Calculated properties

With r2SCAN, we obtain for Ca2MgZn [Cmcm] a L* of 87, a color coordinate a* of 0.00, a CIELAB b* (+ yellow, − blue) of 4 and a colour coordinate C* (CIELAB) of 4.